Simulation summary

Hf3NbAl2C2 (space group P3m1) | PBEsol | conventional cell volume (8 atoms): 125.6 Å³
GdIBr (space group No. 186) | r²SCAN+rVV10 | volume of the unit cell: 198.8 Å³ | number of formula units Z: 2 | volume per atom: 33.13 Å³
Pd3YP (space group No. 107) | HSEsol+SOC | conventional cell volume (Z = 2): 167.6 Å³ | volume per atom: 16.76 Å³
Cu8InSn2 (space group C2/m) | PBEsol | conventional cell volume (Z = 2): 313.0 Å³
TaCuO3 (space group No. 12) | PBEsol | unit-cell volume (Z = 8): 552.0 Å³
NaYSe2 (space group R-3m) | PBE | unit-cell volume (hexagonal axes, Z = 3): 312.4 Å³
Mo2FeCsO8 (space group No. 164) | PBE+U | volume of the conventional unit cell: 239.5 Å³ | number of formula units Z: 1
AuGdSrTe3 (space group No. 63) | r²SCAN+rVV10 | volume of the conventional unit cell: 730.1 Å³ | number of formula units Z: 4
Ca2MgF6 (space group No. 162) | r²SCAN+rVV10 | cell volume (Z = 1): 119.2 Å³
Sn6Pd4Ca (space group No. 121) | r2SCAN | volume of the unit cell (Z = 2): 497.4 Å³
B1 potassium bromide | optB88-vdW | unit cell volume (Z = 4): 282.2 Å³ | volume per atom: 35.27 Å³
Zn5LiO3F5 (space group No. 160) | SevenNet-0 (machine-learned potential) | unit-cell volume (hexagonal axes, Z = 3): 502.7 Å³